First-principles data

Calculations on Sr₂PdAuAs₂ (space group P-6m2) with r²SCAN yield an ε2 at 3 eV excluding the intraband (Drude) term of 7.8 and an ε2 at 5 eV excluding the intraband (Drude) term of 5.9.
With r²SCAN, we obtain for Ta₃SbS₈ (space group P6₃mc) an ε2 at 3 eV excluding the intraband (Drude) term of 7.7 and an ε2 at 5 eV excluding the intraband (Drude) term of 7.5.
With r²SCAN, we obtain for CuScZrSe₄ (space group Imma) an ε2 at 0.5 eV excluding the intraband (Drude) term of 2.7, an ε2 at 0.75 eV excluding the intraband (Drude) term of 2.3, an ε2 at 1 eV excluding the intraband (Drude) term of 2.2, an ε2 at 1.25 eV excluding the intraband (Drude) term of 2.9, an ε2 at 1.5 eV excluding the intraband (Drude) term of 4.5 and an ε2 at 2 eV excluding the intraband (Drude) term of 13.
With r²SCAN, we obtain for Y₂CuAu₃Ga₄ (space group P-4m2) an ε2 at 0.5 eV excluding the intraband (Drude) term of 56, an ε2 at 0.75 eV excluding the intraband (Drude) term of 37, an ε2 at 1 eV excluding the intraband (Drude) term of 20, an ε2 at 1.25 eV excluding the intraband (Drude) term of 15, an ε2 at 1.5 eV excluding the intraband (Drude) term of 18 and an ε2 at 2 eV excluding the intraband (Drude) term of 13.